According to r²SCAN+rVV10, the (001) surface of Sn2H3CPO3Cl2 (P-1) (ending in Cl over Sn, from the bulk band edges) has a surface electron affinity χ of 3.61 eV.